Compound & Space group & Functional & Result \\
\hline
tetragonal RbNa$_{2}$VO$_{4}$ & #121 & PET-MAD-S 1.6 (machine-learned potential) & conventional cell volume 249.3 Å³; number of formula units Z 2 \\
CsZnI3 & C2/m & r2SCAN & conventional cell volume 901.3 Å³; number of formula units Z 4; volume per atom 45.06 Å³ \\
rhombohedral B$_{3}$AlP$_{2}$As$_{2}$ & #160 & r2SCAN & conventional cell volume (hexagonal axes, 24 atoms) 352.1 Å³; volume per atom 14.67 Å³ \\
triclinic Lu$_{15}$W$_{8}$MoO$_{48}$ & #1 & r2SCAN & conventional cell volume 856.1 Å³; number of formula units Z 1 \\
Hg2TeSe & P3221 & r²SCAN+rVV10 & conventional cell volume 343.8 Å³; number of formula units Z 3; volume per atom 28.65 Å³ \\
C24H20AsI & I-4 & r²SCAN+rVV10 & conventional cell volume 960.5 Å³; number of atoms in the cell 92; volume per atom 10.44 Å³ \\
triclinic Cu$_{2}$Hg$_{2}$Sc$_{2}$TeS$_{5}$ & #1 & r²SCAN+SOC & conventional cell volume 285.1 Å³; number of formula units Z 1 \\
tetragonal InTiNbO$_{6}$ & #77 & r2SCAN & conventional cell volume 421.9 Å³; number of atoms in the cell 36 \\
PdGa2Ir3O12 & Cmmm & r2SCAN & conventional cell volume 377.3 Å³; number of atoms in the cell 36 \\
tetragonal CaY$_{4}$Pt$_{5}$ & #123 & r2SCAN & conventional cell volume (10 atoms) 211.5 Å³; volume per atom 21.15 Å³ \\
Ba2AgF8 & Immm & r2SCAN & conventional cell volume (22 atoms) 337.5 Å³ \\
Al4P3N & P-43m & PET-MAD-S 1.6 (machine-learned potential) & conventional cell volume 139.6 Å³; number of atoms in the cell 8 \\
monoclinic Ni$_{3}$In$_{2}$O$_{8}$ & #12 & r2SCAN & conventional cell volume (26 atoms) 278.2 Å³ \\
NaLi2TaSe4 & I-42m & r2SCAN & conventional cell volume 431.4 Å³; number of formula units Z 2 \\
orthorhombic Sc$_{4}$Si & #57 & r2SCAN & conventional cell volume 455.4 Å³; number of formula units Z 4 \\
MnAlF5 & Immm & MACE-MPA-0 (machine-learned potential) & conventional cell volume 179.9 Å³; number of atoms in the cell 14; volume per atom 12.85 Å³ \\
trigonal Co$_{3}$Pt$_{4}$Cu$_{5}$ & #156 & PBEsol & conventional cell volume 152.2 Å³; number of atoms in the cell 12 \\
monoclinic HfTaNb$_{2}$N$_{4}$ & #12 & PET-OMat-S (machine-learned potential) & conventional cell volume (16 atoms) 179.3 Å³ \\
hexagonal MgPtGa & #194 & PBEsol & conventional cell volume (Z = 2) 95.76 Å³; volume per atom 15.96 Å³ \\
trigonal Hf$_{4}$B$_{2}$N$_{3}$ & #164 & r2SCAN & conventional cell volume 99.45 Å³; number of formula units Z 1 \\
trigonal WMo$_{2}$N$_{3}$ & #164 & LDA & conventional cell volume 116.9 Å³; number of atoms in the cell 12; volume per atom 9.740 Å³ \\
Sb2Ga2SSe5 & Cm & rev-vdW-DF2 & conventional cell volume 491.5 Å³; number of atoms in the cell 20; volume per atom 24.57 Å³ \\
Fe8Co4SnGe3 & P-43m & SevenNet-l3i5 (machine-learned potential) & conventional cell volume (16 atoms) 195.7 Å³ \\
orthorhombic WIrO$_{4}$ & #65 & mBEEF & conventional cell volume (Z = 2) 131.6 Å³ \\